FeAlO(PO4) (P2_1/c, monoclinic)
functional: r²SCAN+U and HSE06
electronic permittivity: 2.57
ionic permittivity: 3.10
refractive index: 1.60
birefringence: 0.030
reflectance below the gap: 0.054
electronic polarisability: 8.41 Å³ per formula unit

Sn3TeS8 (R-3m, rhombohedral)
functional: DFT-HSE06
electronic permittivity: 7.87
refractive index: 2.81
birefringence: 0.827
reflectance below the gap: 0.225
electronic polarisability: 47.3 Å³ per formula unit

Bi(BF4)3 (P6_3/m, hexagonal)
functional: DFT-HSE06
electronic permittivity: 2.07
refractive index: 1.44
birefringence: 0.030
reflectance below the gap: 0.032
electronic polarisability: 12.5 Å³ per formula unit

zirconium oxide ZrO2 (Pnma, orthorhombic)
functional: DFT-HSE06
electronic permittivity: 4.45
refractive index: 2.11
birefringence: 0.102
reflectance below the gap: 0.127
electronic polarisability: 4.53 Å³ per formula unit
observed: ZrO2 (baddeleyite, P21/c): size of the birefringence 0.07 (single crystal, at 589 nm); ZrO2 (phase not stated): electronic permittivity 4.8 (refractive index squared), refractive index 2.13